According to r2SCAN+SOC, Ag$_{2}$BaSiTe$_{3}$Se in P1, triclinic (remark: The undoped crystal's own electrons and holes change the coefficient by 10 μV/K or more up to 10¹⁹ per cm³ at 600 K and up to 10¹⁹ at 900 K, and the second set's often at heavier doping and lower temperature too. Those values hang on the gap, and on giving electrons and holes the same relaxation time. r2SCAN usually makes a gap too narrow. HSE06 gives these bands a gap of 0.55 eV) has a undoped conductivity over relaxation time (best conducting, 300 K) of 0.016 ×10¹⁸ per Ω m s, a undoped conductivity over relaxation time (best conducting, 600 K) of 0.35 ×10¹⁸ per Ω m s, a undoped conductivity over relaxation time (best conducting, 900 K) of 1.2 ×10¹⁸ per Ω m s, a undoped conductivity over relaxation time (second, 300 K) of 0.014 ×10¹⁸ per Ω m s, a undoped conductivity over relaxation time (second, 600 K) of 0.31 ×10¹⁸ per Ω m s and a undoped conductivity over relaxation time (second, 900 K) of 1.1 ×10¹⁸ per Ω m s.
According to r2SCAN+SOC, NaCl-type DySb (remark: The undoped crystal's own electrons and holes change the coefficient by 10 μV/K or more up to 10²¹ per cm³ at 300 K, up to 10²¹ at 600 K and up to 10²¹ at 900 K, and the second set's often at heavier doping and lower temperature too. Those values, of which some even have their sign reversed, hang on the overlap, and on giving electrons and holes the same relaxation time. r2SCAN can close a real gap. In the DFT code and without spin-orbit coupling, HSE06 gives these bands no gap) has a undoped conductivity over relaxation time (300 K) of 110 ×10¹⁸ per Ω m s, a undoped conductivity over relaxation time (600 K) of 110 ×10¹⁸ per Ω m s and a undoped conductivity over relaxation time (900 K) of 120 ×10¹⁸ per Ω m s.